First-principles data

crystal; space group; system; theory; result
hexagonal perovskite RbMgH3; P63/mmc; -; DFT-HSE06; "calculated Eg (direct) 3.97 eV; calculated electronic band gap Eg with SOC included 3.64 eV"
Pd6As; P4/mmm, tetragonal; -; DFT-r2SCAN; "volume-normalized absorption cross section of a small nanosphere in water (400–700 nm) 17 μm²/μm³; volume-normalized absorption cross section of a small nanosphere in water (700–1350 nm) 5.0 μm²/μm³"
Rb8Sb2Po; Immm, orthorhombic; -; r2SCAN+rVV10; volume per atom 45.2 Å³/atom
Y3ThN4; Pm-3m, cubic; spin-orbit: if heavy; the bands' velocities (r2SCAN, with PBEsol's spin-orbit correction); unscreened free-carrier plasma energy (r2SCAN meta-GGA, any SOC correction included) 4.32 eV